Simulation summary

Compound, Symmetry, Theory, E_g^dir − E_g (DD-r2SCANH) [eV]
Ta2O5, Pmmn, DD-r2SCANH with spin-orbit coupling, 0.63
CaTi3O7, Pnma, DD-r2SCANH, 0.00
Mg2ZnO3, Immm, DD-r2SCANH with spin-orbit coupling, 0.59
Ba(IO3)2, Cc, DD-r2SCANH with spin-orbit coupling, 0.07
fluoborite (Mg3(BO3)F3), -, DD-r2SCANH, 0.00
Li3CuHgZnSnSiS8, P2, DD-r2SCANH with spin-orbit coupling, 0.00
Li2O, Fm-3m, DD-r2SCANH, 0.53